Calculated properties

a-Al0.4286O0.4286N0.1429, Si_Al, site-averaged, EF at the VBM, chemical potentials referenced to elemental Si and fcc Al by r2SCAN meta-GGA (remark: the same calculation in HSE06 failed its lab check in oxides; a learned potential made the glass) → formation energy (charge +1) -0.49 eV, formation energy (charge 0) 3.23 eV, formation energy (charge -1) 6.20 eV
rhombohedral Pb2MgSn2Te5 [R-3m] by PET-OMat-S (machine-learned potential) → formation energy -0.43 eV/atom
AgSiTeO6 [C2/c], (010) surface, ending in Si over 2 O and 2 O by r2SCAN meta-GGA → filled surface states above valence top 0.29 eV, tensile surface stress averaged over directions -1.4 N/m
monoclinic SrV(PO4)2 [C2/m] by r²SCAN+U → energy above hull 0.0 meV/atom, density 3.59 g/cm³
Hg4CdSe5 [I-4m2] by r²SCAN+rVV10 → bulk modulus 52 GPa
tetragonal LaRuRhGa2 [I-4m2] by r2SCAN meta-GGA → volume 18.8 Å³/atom
NaYCl4 [P2/c] by r²SCAN+rVV10 → mean Bader basin volume (Na) 9.2 Å³, mean Bader basin volume (Y) 14.1 Å³, mean Bader basin volume (Cl) 33.9 Å³
orthorhombic HfSnTe4 [Cmc21] by r²SCAN+rVV10 → bulk over shear modulus 1.49, longitudinal sound speed 2.65 km/s, transverse sound speed 1.58 km/s, mean sound speed 1.74 km/s, Debye temperature 164 K, minimum lattice thermal conductivity 0.32 W/(m K)
orthorhombic Sr2GeO4 [Ama2] by HSE06 hybrid DFT → calculated least direct gap 4.97 eV, calculated band gap with spin-orbit coupling 4.97 eV
triclinic OsI2F6 [P-1], 189Os Mössbauer spectroscopy by r²SCAN+rVV10 → isomer shift against a source of ¹⁸⁹Ir (Os) 0.19 mm/s
trigonal Fe2ScF9(01-11) surface [P-3m1], terminated by a half layer of F over Fe2ScF6 by r²SCAN+U → moment within spheres of topmost atoms (Fe) 3.96 μB
CsScSn2Cl8 [P-3] by r²SCAN+rVV10 → field gradient Vzz (Cs) -2.88 ×10²¹ V/m², field gradient's asymmetry (Cs) 0.00, quadrupole coupling size (Cs) 0.239 MHz, highest NQR line (Cs) 0.051 MHz, field gradient Vzz (Sc) -0.26 ×10²¹ V/m², field gradient's asymmetry (Sc) 0.01
monoclinic Ti2Pt2SnGe [Pm] by r2SCAN meta-GGA → energy above hull 16 meV/atom, cohesive energy 5.58 eV/atom, density 10.05 g/cm³, formation energy with spin-orbit coupling -0.936 eV/atom
orthorhombic AgPtO2 [Pmmm] by r2SCAN meta-GGA → magnetic moment 0.00 μB/atom
monoclinic Rb2Ti6O13 [C2/m] by r2SCAN meta-GGA → strongest infrared line 410 cm-1, strongest infrared line's intensity 6254 km/mol, total infrared intensity 37558 km/mol, highest polar longitudinal frequency 934 cm-1
triclinic Cr3(PO4)2 [P-1] by r²SCAN+U → magnetic moment 0.00 μB/atom
tetragonal NbRh2Pt [P4/mmm] by r2SCAN meta-GGA → permittivity at 633 nm (ε1) 6.9, permittivity at 633 nm (ε2) 43
CuGa3P2Se2 [P-4m2] by r2SCAN meta-GGA (remark: signs depend on the cell's orientation) → second-harmonic coefficient (d31) 58.6 pm/V
tetragonal NaFe2As2 [I4/mmm] by r2SCAN meta-GGA → largest atomic moment 2.88 μB, magnetisation 0.00 T, size of the spin polarisation at Fermi level 0.00 %, lead of parallel spins over the best other order -212.2 meV per magnetic atom
LaRu2P2 [I4/mmm], (101) surface, ending in P over Ru by r2SCAN meta-GGA → tensile surface stress averaged over directions 1.6 N/m
monoclinic Hf4Mn3Co [P2/m] by r2SCAN meta-GGA → density 11.3 g/cm³
orthorhombic Y2CoB10(100) surface [Pbam], terminated by B over B and YB2 by r2SCAN meta-GGA → work function 4.40 eV
rhombohedral Pb2CoTeO6 [R-3] by r²SCAN+U → elastic constant (C11) 176 GPa, elastic constant (C12) 129 GPa, elastic constant (C13) 101 GPa, elastic constant (C33) 231 GPa, elastic constant (C44) 44.5 GPa, elastic constant (C14) 20.6 GPa
In0.3125Ga0.6875As0.75Sb0.25/In0.125Al0.625Ga0.25As0.375Sb0.625 heterostructure on InP(001) by HSE06 + spin-orbit coupling → electron barrier from the first layer into the second 0.843 eV, hole barrier from the first layer into the second -0.0148 eV, calculated first layer's gap 0.495 eV, calculated second layer's gap 1.32 eV
trigonal Ca2SnSe3(0001) surface [P-3m1], terminated by a half layer of Sn over Se by r²SCAN+rVV10 → outer atoms move out from slab middle (Sn) -0.41 Å
C12H15F3N4O2Sn [P-1] by HSE06 hybrid DFT → calculated band gap 5.29 eV
monoclinic Mo9O23F8 [Cm] by r²SCAN+U+rVV10 → density 4.30 g/cm³, energy above competing phases 7 meV/atom
LaYO2(O2) [Cm], at 300 K by r2SCAN meta-GGA → cubic forces at classical thermal displacements percent of harmonic 18, four phonon percent of heat carrying phonons scattering 5, tunnelling percent of conductivity 2
monoclinic Ca2N2F [C2/c] by HSE06 + spin-orbit coupling → undoped Seebeck coefficient (300 K) 0 μV/K, undoped Seebeck coefficient (600 K) 1 μV/K, undoped Seebeck coefficient (900 K) 2 μV/K
monoclinic CaLaY2Bi4 [P2/m] by r²SCAN+rVV10 → permittivity at 633 nm (ε1) 5.7, permittivity at 633 nm (ε2) 8.5
trigonal HfRh3Ga2 [P-3m1] by r2SCAN meta-GGA → resistivity times mean free path along worst axis 25.1 ×10⁻¹⁶ Ω m²
orthorhombic SrAgSi2 [Cmcm] by r2SCAN meta-GGA → absorption of a small sphere in water (400 to 700 nm) 16 μm²/μm³, absorption of a small sphere in water (700 to 1350 nm) 10 μm²/μm³